B-terminated ReB2(0001) with an Au(111) overlayer was studied in r2SCAN+rVV10, where its reversible work per unit area to separate the interface into two free surfaces equals 1.58 J/m2, its work of adhesion (lesser of the work of separation and twice the metal surface energy) equals 1.58 J/m2, its contact angle equals 73 ° and its interface spacing equals 2.24 angstrom.
the Mo(110) [Im-3m]/Ni2Si(101) [Pnma] interface, lattice match 4 was studied in r2SCAN+rVV10, where its work per unit area to separate the interface into two free surfaces equals 4.63 J/m2, its shortest film–substrate distance equals 2.44 angstrom and its contact potential difference (CPD) equals -0.333 eV.
the Sc3InN(110) [Pm-3m]/LaNi2(110) [Fd-3m] interface was studied in r2SCAN+rVV10, where its work per unit area to separate the interface into two free surfaces equals 2.52 J/m2, its shortest film–substrate distance equals 1.96 angstrom and its contact potential difference (CPD) equals 0.145 eV.
the W2C(010) [Pbcn]/Ta2Ni(101) [I4/mcm] interface was studied in r2SCAN+rVV10, where its work per unit area to separate the interface into two free surfaces equals 5.78 J/m2, its shortest film–substrate distance equals 1.96 angstrom and its contact potential difference (CPD) equals 0.30 eV.
the NiO(100) [Fm-3m]/MgS(100) [Fm-3m] interface was studied in r2SCAN+rVV10, where its work per unit area to separate the interface into two free surfaces equals 0.70 J/m2, its shortest film–substrate distance equals 2.07 angstrom and its interface dipole potential equals -0.06 eV.
Within r2SCAN+rVV10, CuPd(110) on Al-ended Ti2AlC(0001) (211 MAX structure) (remark: this method failed its lab check) is found to have a reversible work per unit area to separate the interface into two free surfaces of 4.01 J/m2, a work of adhesion (lesser of the work of separation and twice the metal surface energy) of 3.90 J/m2 and a contact angle of 0 °.
the CuScS2(11-20) [P3m1]/LaCuOS(001) [P4/nmm] interface was studied in r2SCAN+rVV10, where its work per unit area to separate the interface into two free surfaces equals 1.13 J/m2, its shortest film–substrate distance equals 2.22 angstrom and its interface dipole potential equals 0.28 eV.
Pm-3m PrMg(100) on Fm-3m Au(100) was studied in r2SCAN+rVV10, where its work per unit area to separate the interface into two free surfaces equals 3.73 J/m2, its shortest film–substrate distance equals 2.69 angstrom and its contact potential difference (CPD) equals -2.55 eV.
the TiSi2(010) [Cmcm]/TbN(100) [Fm-3m] interface, lattice match 2 was studied in r2SCAN+rVV10 (remark: this method failed a lab check: work of separation), where its work per unit area to separate the interface into two free surfaces equals 1.61 J/m2.
the GaS(0001) [P63/mmc]/InS(101) [Pnnm] interface was studied in r2SCAN+rVV10, where its work per unit area to separate the interface into two free surfaces equals 0.34 J/m2, its shortest film–substrate distance equals 3.29 angstrom and its interface dipole potential equals -0.28 eV.
Within r2SCAN+rVV10, Fd-3m YNi2(100) on Pmc21 AlGaN2(010) [wurtzite (10-10)] (remark: this method failed a lab check: work of separation) is found to have a work per unit area to separate the interface into two free surfaces of 2.93 J/m2.
the Si(100) [Fd-3m]/InGaP2(100) [P-4m2] [zincblende (110)] interface was studied in r2SCAN+rVV10, where its work per unit area to separate the interface into two free surfaces equals 2.15 J/m2, its shortest film–substrate distance equals 2.27 angstrom and its interface dipole potential equals 0.18 eV.
Fm-3m Cs2ZrCl6(111) on R-3m RbPrSe2(0001) was studied in r2SCAN+rVV10, where its work per unit area to separate the interface into two free surfaces equals 0.36 J/m2, its shortest film–substrate distance equals 3.25 angstrom and its interface dipole potential equals 1.55 eV.
Within r2SCAN+rVV10, the NbO(100) [Pm-3m]/NdB6(111) [Pm-3m] interface is found to have a work per unit area to separate the interface into two free surfaces of 2.67 J/m2, a shortest film–substrate distance of 2.21 angstrom and a contact potential difference (CPD) of -0.66 eV.
Within r2SCAN+rVV10, Fd-3m MgAl2O4(110) on Pm-3m CsPbCl3(110) is found to have a work per unit area to separate the interface into two free surfaces of 0.75 J/m2, a shortest film–substrate distance of 2.38 angstrom and an interface dipole potential of 0.05 eV.
Within r2SCAN+rVV10, the In(101) [I4/mmm]/CaSnF6(01-12) [R-3] interface (remark: this method failed a lab check: work of separation) is found to have a work per unit area to separate the interface into two free surfaces of 0.20 J/m2.
Within r2SCAN+rVV10, I4/mmm WSi2(101) on Pm-3m LaAlO3(110), fit 2 (remark: this method failed a lab check: work of separation) is found to have a work per unit area to separate the interface into two free surfaces of 1.35 J/m2.
Within r2SCAN+rVV10, the NaCl(100) [Fm-3m]/PbClF(001) [P4/nmm] interface, lattice match 2 is found to have a work per unit area to separate the interface into two free surfaces of 0.179 J/m2, a shortest film–substrate distance of 3.09 angstrom and an interface dipole potential of -0.0362 eV.
Within r2SCAN+rVV10, the Pd2Si(0001) [P-62m]/Ti2AlN(0001) [P63/mmc] interface is found to have a work per unit area to separate the interface into two free surfaces of 4.65 J/m2, a shortest film–substrate distance of 2.56 angstrom and a contact potential difference (CPD) of -0.184 eV.
Within r2SCAN+rVV10, the ZnSe2(100) [Pa-3]/SrSe(100) [Fm-3m] interface is found to have a work per unit area to separate the interface into two free surfaces of 0.523 J/m2, a shortest film–substrate distance of 3.14 angstrom and an interface dipole potential of 0.423 eV.
Within r2SCAN+rVV10, the NdZn(111) [Pm-3m]/Ba5Nb4O15(0001) [P-3m1] interface (remark: this method failed a lab check: work of separation) is found to have a work per unit area to separate the interface into two free surfaces of 1.68 J/m2.
Within r2SCAN+rVV10, ZrC(001) with a Cu3Au(111) overlayer is found to have a reversible work per unit area to separate the interface into two free surfaces of 2.17 J/m2, a work of adhesion (lesser of the work of separation and twice the metal surface energy) of 2.17 J/m2, a contact angle of 70.4 ° and an interface spacing of 2.34 angstrom.
the Hf(0001) [P63/mmc]/LaSeF(10-10) [P63/mmc] interface, lattice match 2 was studied in r2SCAN+rVV10 (remark: this method failed a lab check: work of separation), where its work per unit area to separate the interface into two free surfaces equals 0.922 J/m2.
the GaP(110) [F-43m]/Mg2V2O7(001) [P-1] interface was studied in r2SCAN+rVV10, where its work per unit area to separate the interface into two free surfaces equals 0.63 J/m2, its shortest film–substrate distance equals 2.02 angstrom and its interface dipole potential equals 1.00 eV.
Within r2SCAN+rVV10, the GaAs(111)B [F-43m]/Pr2O3(0001) [P-3m1] interface is found to have a work per unit area to separate the interface into two free surfaces of 0.961 J/m2, a shortest film–substrate distance of 1.83 angstrom and an interface dipole potential of 0.901 eV.
the SrSb2O6(11-20) [P-31m]/MgB9N(0001) [R-3m] interface, lattice match 2 was studied in r2SCAN+rVV10, where its work per unit area to separate the interface into two free surfaces equals 3.42 J/m2, its shortest film–substrate distance equals 1.42 angstrom and its interface dipole potential equals -0.508 eV.
the MoS2(0001) [R3m]/PbTiO3(100) [P4mm] interface was studied in r2SCAN+rVV10, where its work per unit area to separate the interface into two free surfaces equals 0.52 J/m2, its shortest film–substrate distance equals 2.83 angstrom and its interface dipole potential equals -0.24 eV.
the Mn2Au(110) [I4/mmm]/KDyS2(0001) [R-3m] interface was studied in r2SCAN+rVV10 (remark: this method failed a lab check: work of separation), where its work per unit area to separate the interface into two free surfaces equals 0.35 J/m2.
Within r2SCAN+rVV10, the SrWO4(001) [I41/a]/As2Te3(001) [C2/m] interface is found to have a work per unit area to separate the interface into two free surfaces of 0.29 J/m2, a shortest film–substrate distance of 2.91 angstrom and an interface dipole potential of -0.02 eV.
Within r2SCAN+rVV10, the ZnWO4(010) [P2/c]/Ba2ZnAs2(010) [Ibam] interface is found to have a work per unit area to separate the interface into two free surfaces of 0.96 J/m2, a shortest film–substrate distance of 2.49 angstrom and an interface dipole potential of 2.13 eV.
Within r2SCAN+rVV10, the SrMoO4(112) [I41/a]/Ca4Sb2O(001) [I4/mmm] interface is found to have a work per unit area to separate the interface into two free surfaces of 0.649 J/m2, a shortest film–substrate distance of 2.18 angstrom and an interface dipole potential of 0.132 eV.
Pd2Si(10−11) with a Cu(001) overlayer was studied in r2SCAN+rVV10, where its reversible work per unit area to separate the interface into two free surfaces equals 2.71 J/m2, its work of adhesion (lesser of the work of separation and twice the metal surface energy) equals 2.71 J/m2, its contact angle equals 70 ° and its interface spacing equals 1.70 angstrom.